Computed values

| Compound | Space group | Theory | Result |
|---|---|---|---|
| PtTe | P-3m1, trigonal | r2SCAN+D4 | unit cell volume (Z = 6) 283.8 Å³; volume per atom 23.65 Å³ |
| AgCdCO3H | P-6m2, hexagonal | vdW-DF-cx | unit-cell volume 83.99 Å³; number of atoms in the cell 7; volume per atom 12.00 Å³ |
| KFeF3 | Cmmm, orthorhombic | r2SCAN+U | unit cell volume (10 atoms) 139.6 Å³ |
| NiAsS | Pca21 | r2SCAN | unit-cell volume 184.8 Å³; number of formula units Z 4; volume per atom 15.40 Å³ |
| MoTeSe | P-3m1, trigonal | r2SCAN+rVV10 | cell volume V (Z = 2) 138.5 Å³ |
| TiWO5 | I4mm, tetragonal | r2SCAN | cell volume 243.9 Å³; number of formula units Z 2 |
| TiTaMo4 | Cmmm | PET-MAD-S 1.6 (machine-learned potential) | cell volume V 194.3 Å³; number of formula units Z 2 |
| LaNiRhSbP | P4/nmm, tetragonal | r2SCAN | cell volume V (Z = 2) 185.6 Å³; volume per atom 18.56 Å³ |
| cubic CsGeBr3 | Pm-3m, cubic | r2SCAN+rVV10 | cell volume (Z = 1) 165.8 Å³; volume per atom 33.15 Å³ |
| SiGe | Pm, monoclinic | MACE-MPA-0 (machine-learned potential) | volume of the unit cell (8 atoms) 173.6 Å³ |
| L10 NiPd | - | PBEsol | volume of the unit cell (2 atoms) 25.21 Å³ |
| Eu3Si2S8 | R-3c | r2SCAN | cell volume (hexagonal axes, 78 atoms) 1849 Å³; volume per atom 23.71 Å³ |
| CsAg3S2 | C2/m, monoclinic | r2SCAN | cell volume V (Z = 4) 586.8 Å³; volume per atom 24.45 Å³ |
| PbICl | Pnma, orthorhombic | r2SCAN | unit cell volume 391.4 Å³; number of formula units Z 4 |
| RbMnFeF6 | P4/nmm | r2SCAN+U | cell volume V 271.1 Å³; number of atoms in the cell 18; volume per atom 15.06 Å³ |
| Sc2CuAgO4 | P2/m | MACE-MPA-0 (machine-learned potential) | unit cell volume 109.7 Å³; number of formula units Z 1 |
| Pt3TeSSe4 | Cm, monoclinic | rev-vdW-DF2 | unit-cell volume (18 atoms) 383.4 Å³; volume per atom 21.30 Å³ |
| Rb2CdTiO4 | I-4, tetragonal | HSE06 | unit cell volume 303.7 Å³; number of atoms in the cell 16; volume per atom 18.98 Å³ |
| Na4In3RhSe8 | R-3m, rhombohedral | PBEsol | unit-cell volume (hexagonal axes) 1099 Å³; number of formula units Z 3 |
| D022 ZrAl3 | - | MS2 | unit-cell volume (Z = 2) 139.2 Å³; volume per atom 17.41 Å³ |
| Sn6GeC9 | R3m, rhombohedral | PET-MAD-S 1.6 (machine-learned potential) | unit-cell volume (hexagonal axes, 48 atoms) 729.4 Å³ |
| YCa2SbO6 | R3, rhombohedral | r2SCAN+D3(BJ) | cell volume (hexagonal axes, 30 atoms) 399.7 Å³ |
| α-SrCN2 | - | r2SCAN | conventional cell volume 266.7 Å³; number of atoms in the cell 16 |
| LiIn3P2Te2 | P-4m2 | PBEsol | unit cell volume (Z = 1) 227.5 Å³ |